- CsCl-type RhIn [Pm-3m], -2% biaxial strain in the (001) plane: DFT (PBEsol) frequency of the lowest Γ-point optical mode (negative values denote imaginary frequencies) 173.1 1/cm
- PtTi₃N [Pmmm]: MACE-MPA-0 (machine-learned potential) frequency of the lowest Γ-point optical mode (negative values denote imaginary frequencies) 55.66 1/cm
- 2H-elemental silicon: DFT (PBEsol) frequency of the lowest Γ-point optical mode (negative values denote imaginary frequencies) 93.43 1/cm, directionally averaged lattice thermal conductivity κ_L at room temperature 101.6 W/(m·K), in-plane (⊥ c) lattice thermal conductivity at room temperature 105.6 W/(m·K), lattice thermal conductivity κ_L along c at room temperature 93.50 W/(m·K), average lattice thermal conductivity of the isotopically pure crystal at room temperature 106.3 W/(m·K); vs observed: Si (Fd-3m): thermal conductivity 156 W/(m K) (300 K, bulk), thermal conductivity 150 W/(m K) (bulk); Si (diamond cubic, Fd-3m): thermal conductivity 150 W/(m K) (300 K)
- molybdenum diarsenide [C2/m]: PET-MAD-S 1.6 (machine-learned potential) frequency of the lowest Γ-point optical mode (negative values denote imaginary frequencies) 139.8 1/cm
- GaCuPd₂ [P4/mmm], -0.8% biaxial strain in the (001) plane: PET-OMat-S (machine-learned potential) frequency of the lowest Γ-point optical mode (negative values denote imaginary frequencies) 110.2 1/cm
- Cs2ZrBr5I [I4mm]: DFT (r2SCAN) frequency of the lowest Γ-point optical mode (negative values denote imaginary frequencies) 22.91 1/cm, ⟨ε_∞⟩ 3.321, directionally averaged long-wavelength refractive index 1.822, refractive index difference n_e − n_o 0.036
- post-perovskite calcium metastannate, +1% uniaxial strain along [100]: DFT (r2SCAN) frequency of the lowest Γ-point optical mode (negative values denote imaginary frequencies) 89.17 1/cm, ⟨ε_∞⟩ 3.938, directionally averaged long-wavelength refractive index 1.984
- TlOsOCl₄ [C2/m]: r2SCAN+rVV10 frequency of the lowest Γ-point optical mode (negative values denote imaginary frequencies) 44.64 1/cm
- TiSnSe₂Te₂ [P2/m]: rVV10 frequency of the lowest Γ-point optical mode (negative values denote imaginary frequencies) 39.80 1/cm
- CuHfGe [P6₃/mmc]: hybrid DFT (HSE06) frequency of the lowest Γ-point optical mode (negative values denote imaginary frequencies) 68.87 1/cm
- NiAlP [F-43m]: DFT (LDA) frequency of the lowest Γ-point optical mode (negative values denote imaginary frequencies) 266.3 1/cm
- Ga₃AlN₃As [Cm]: DFT (PBEsol) frequency of the lowest Γ-point optical mode (negative values denote imaginary frequencies) 76.32 1/cm
- Sn₂GeSTe₂ [P3m1], at 8 GPa: DFT (r2SCAN) frequency of the lowest Γ-point optical mode (negative values denote imaginary frequencies) 55.66 1/cm
- LiRbSe [P6̄m2]: PET-OMat-S+D3(BJ) (machine-learned potential) frequency of the lowest Γ-point optical mode (negative values denote imaginary frequencies) 87.85 1/cm, directionally averaged lattice thermal conductivity κ_L at room temperature 2.913 W/(m·K), in-plane (⊥ c) lattice thermal conductivity at room temperature 3.244 W/(m·K), lattice thermal conductivity κ_L along c at room temperature 2.251 W/(m·K), average lattice thermal conductivity of the isotopically pure crystal at room temperature 3.035 W/(m·K)
- PtNiMnSc [F4̄3m], on the lattice of ScMnRhPt: DFT (r2SCAN) frequency of the lowest Γ-point optical mode (negative values denote imaginary frequencies) 106.1 1/cm
- Ba₃GeS₄O [R3m]: DFT (PBEsol) frequency of the lowest Γ-point optical mode (negative values denote imaginary frequencies) 34.34 1/cm
- W₃Te₄ [P6₃/m], +1.5% uniaxial strain along [1-100]: DFT (PBEsol) frequency of the lowest Γ-point optical mode (negative values denote imaginary frequencies) 50.12 1/cm
- Zn₆S₃Se₂Te [P3m1]: Stillinger-Weber (force field) frequency of the lowest Γ-point optical mode (negative values denote imaginary frequencies) 38.74 1/cm
- Pb₇Pd₅ [I4mm]: DFT (PBEsol) frequency of the lowest Γ-point optical mode (negative values denote imaginary frequencies) 33.60 1/cm
- PdV₅ [P4/mmm], on the lattice of Ti5Pd: hybrid DFT (HSE06) frequency of the lowest Γ-point optical mode (negative values denote imaginary frequencies) -203.3 1/cm
- CoRuSc₂ [P4/mmm]: SevenNet-0 (machine-learned potential) frequency of the lowest Γ-point optical mode (negative values denote imaginary frequencies) 76.77 1/cm
- HfSr₂Se₄ [I4/mmm]: DFT (PBEsol) frequency of the lowest Γ-point optical mode (negative values denote imaginary frequencies) -51.99 1/cm
- Cs₃F₂Br [P3̄m1], -4.5% biaxial strain in the (10-10) plane, other dimensions held: DFT (PBEsol) frequency of the lowest Γ-point optical mode (negative values denote imaginary frequencies) 48.05 1/cm, ⟨ε_∞⟩ 2.771, directionally averaged long-wavelength refractive index 1.665
- ZrTiTe4 [P2/m], at 1.5 GPa: rVV10 frequency of the lowest Γ-point optical mode (negative values denote imaginary frequencies) 75.06 1/cm
- CGe₂Si₂ [Imm2]: PET-OMAD-S (machine-learned potential) frequency of the lowest Γ-point optical mode (negative values denote imaginary frequencies) 70.10 1/cm
- ScIr2Pb [Fm-3m]: DFT (r2SCAN) frequency of the lowest Γ-point optical mode (negative values denote imaginary frequencies) 99.18 1/cm
- CaF2-type chromium(IV) oxide: DFT (LDA) frequency of the lowest Γ-point optical mode (negative values denote imaginary frequencies) 401.3 1/cm
- PdAuSn [R3m]: PET-OMat-S (machine-learned potential) frequency of the lowest Γ-point optical mode (negative values denote imaginary frequencies) 107.4 1/cm
- AuCuLu₂ [Fm3̄m]: DFT (r2SCAN) frequency of the lowest Γ-point optical mode (negative values denote imaginary frequencies) 66.36 1/cm
- AgMgSr₂ [P4mm]: hybrid DFT (HSE06) frequency of the lowest Γ-point optical mode (negative values denote imaginary frequencies) 59.05 1/cm
- LaRuSn3 [I4mm]: DFT (PBEsol) frequency of the lowest Γ-point optical mode (negative values denote imaginary frequencies) 72.56 1/cm, basal-plane ρ_e-ph at room temperature 34.84 μΩ-cm, e-ph resistivity at room temperature (I ∥ c) 18.31 μΩ-cm, λ 0.278, average distance an electron travels between collisions at room temperature 8.670 nm
- Heusler GaMnFe₂: DFT (r2SCAN) (remark: not the ground state) frequency of the lowest Γ-point optical mode (negative values denote imaginary frequencies) 172.6 1/cm